First-principles data

WC-type niobium nitride(0001) surface, top layer half a plane of N, then Nb / r2SCAN meta-GGA / surface energy γ 3.43 J/m2
lanarkite-type dilead molybdate(11-1) surface, top layer Pb, then O / r2SCAN meta-GGA / surface energy γ 0.29 J/m2
MnNi₇(110) surface in Fm-3m / r2SCAN meta-GGA / surface energy γ 2.43 J/m2
Ag₃TaS₄(001) surface in I-42m / r²SCAN+rVV10 / surface energy γ 0.31 J/m2
Cs2RbGaOS2 in P21/c, (11-1) surface / r2SCAN meta-GGA / surface energy γ 0.24 J/m2
PbNi₄O₈(011) surface in P-1 / r2SCAN meta-GGA / surface energy γ 0.64 J/m2
Sr₂Al₃(110) surface in Fdd2 / r2SCAN meta-GGA / surface energy γ 0.72 J/m2
MgNiIr₄Zn₂(001) surface in Pmn2₁, non-spin-polarized / r2SCAN meta-GGA / surface energy γ 1.84 J/m2
MgNiIr in Imma, (101) surface / r2SCAN meta-GGA / surface energy γ 1.80 J/m2
K₂NaTeSe₂Cl(100) surface in Amm2 / r²SCAN+rVV10 / surface energy γ 0.35 J/m2
TiW₇(211) surface in Im-3m / r2SCAN meta-GGA / surface energy γ 3.65 J/m2
L12 titanium trialuminide(221) surface / GGA-PBEsol / surface energy γ 1.45 J/m2